Computed values

[r2SCAN+rVV10] Ti2TaCo in Fm-3m: magnetization M = 0.46 μB per atom
[r²SCAN] BaSr3Au3 in Cmcm: N(EF) = 0.73 per eV per atom
[r2SCAN+U+rVV10] LiTi2Cl6 in C2/m: in-plane hole effective mass = 4.4 m_0, mh* (DOS) = 10 m_0, effective density of states for holes at room temperature = 8e+20 cm^-3, separation of the two highest valence bands in the VBM spin channel = 0.31 eV, absolute VBM↑–VBM↓ separation = 2.63 eV
[r²SCAN] ScZr2N2 in Immm: formation enthalpy = -1.60 eV/atom
[r2SCAN+rVV10] C17H15FO3S in P-1: nearest-neighbour C–H distance = 1.08 Å, nearest-neighbour C–F distance = 1.34 Å, nearest-neighbour C–O distance = 1.36 Å, shortest C–C distance = 1.37 Å, nearest-neighbour O–S distance = 1.44 Å
[HSE06] (01-12) huntite-type SmFe3(BO3)4 surface, outermost layer half a layer of O, subsurface FeB, half a layer of O and O, from the bulk band edges (remark: 4f levels left out): surface ionisation energy = 7.57 eV
[r2SCAN+U] BiPuO4 in I41/amd: per-atom electron population of the occupied Bi(6s) states = 1.7, occupied Bi 6s band centre relative to EF = -8.11 eV, per-atom electron population of the occupied Bi(6p) states = 1.2, occupied Bi 6p band centre relative to EF = -4.42 eV, per-atom electron population of the occupied Pu(6d) states = 1.3, occupied Pu 6d band centre relative to EF = -3.92 eV
[r²SCAN] NbRhSb in F-43m: R(450 nm) = 57 %, R(550 nm) = 48 %, R(633 nm) = 40 %, R(650 nm) = 39 %